With r²SCAN+rVV10, we obtain for Y4CCl6 [Pbam] a ρλ product along the least favorable axis of 243 ×10⁻¹⁶ Ω m².

Calculations on Sc4GaSiO [Cmcm] with r2SCAN yield a ρλ product along the least favorable axis of 59.4 ×10⁻¹⁶ Ω m² and a degree of spin polarization of the current of 36 %.